First-principles data

orthorhombic Gd1 O3 Sc1 [Pnma] / r2SCAN / volume of the conventional unit cell: 250.0 Å³ / number of atoms in the cell: 20
monoclinic I4 In1 Na2 Tl1 [P2/m] / r2SCAN / unit cell volume: 308.1 Å³ / number of atoms in the cell: 8
monoclinic As3 Ba5 I3 Ra1 [Cm] / PBEsol / unit cell volume (24 atoms): 978.0 Å³
tetragonal Au2 Sr1 Zn4 [P4_2/mnm] / r2SCAN / conventional cell volume (14 atoms): 261.8 Å³ / volume per atom: 18.70 Å³
orthorhombic Au1 Ge3 La2 Si3 [Amm2] / revPBE / unit cell volume (Z = 2): 405.7 Å³
orthorhombic Al5 As1 P1 Sb3 [Imm2] / r2SCAN / volume of the unit cell: 522.4 Å³ / number of atoms in the cell: 20
tetragonal Ca1 La1 Se2 [P4/mmm] / r²SCAN+SOC / cell volume V: 109.9 Å³ / number of formula units Z: 1 / volume per atom: 27.47 Å³
hexagonal B5 Os7 Si3 [P-62m] / r2SCAN / unit cell volume (15 atoms): 167.4 Å³
Cd4ZnTe5 [R3m] / HSE06 / cell volume V (hexagonal axes, 30 atoms): 1022 Å³
rhombohedral Br8 Co2 Cs1 Hg1 [R-3] / r²SCAN+U+rVV10 / unit-cell volume (hexagonal axes): 1101 Å³ / number of formula units Z: 3
monoclinic Au1 P1 Te1 [P2_1] / r²SCAN+rVV10 / volume of the conventional unit cell (Z = 2): 150.5 Å³ / volume per atom: 25.09 Å³
wurtzite MgTe [P6_3mc] / r2SCAN / volume of the conventional unit cell: 135.9 Å³ / number of formula units Z: 2
rhombohedral In2 Mg2 Pd3 [R-3m] / r2SCAN / volume of the unit cell (hexagonal axes, 21 atoms): 388.5 Å³ / volume per atom: 18.50 Å³
tetragonal Bi2 Sn1 Sr1 [I4/mmm] / PBE / cell volume (Z = 4): 512.5 Å³ / volume per atom: 32.03 Å³
tetragonal Al1 In2 Zr3 [P4/mmm] / LDA / cell volume: 119.3 Å³ / number of atoms in the cell: 6
P-phase NaNbO3 [Pbcm] / revPBE+D3 / conventional cell volume: 476.8 Å³ / number of atoms in the cell: 40 / volume per atom: 11.92 Å³
rhombohedral Mn5 S1 Se3 Te1 [R3m] / PBEsol (remark: not the ground state) / unit cell volume (hexagonal axes): 736.1 Å³ / number of atoms in the cell: 30
trigonal O1 V2 [P-3m1] / PBEsol / cell volume V (Z = 1): 30.72 Å³
orthorhombic Hg1 Te2 Zn1 [Pmc2_1] / Stillinger-Weber (force field) / conventional cell volume: 247.4 Å³ / number of formula units Z: 2
Hg2SnGeAs4 [I-4] / MACE-MPA-0 (machine-learned potential) / unit-cell volume: 449.7 Å³ / number of formula units Z: 2
tetragonal Al1 Ga1 Sb2 [I-42d] / r2SCAN / volume of the conventional unit cell: 466.6 Å³ / number of atoms in the cell: 16 / volume per atom: 29.16 Å³
triclinic Hf27 N54 Ru1 Zr26 [P-1] / r2SCAN / unit-cell volume: 1274 Å³ / number of atoms in the cell: 108 / volume per atom: 11.80 Å³
trigonal As2 Ga3 Sb1 [P3m1] / MACE-MPA-0 (machine-learned potential) / unit cell volume (6 atoms): 154.2 Å³
monoclinic Al2 Ge2 O7 [C2/c] / MACE-MPA-0 (machine-learned potential) / volume of the conventional unit cell: 523.3 Å³ / number of atoms in the cell: 44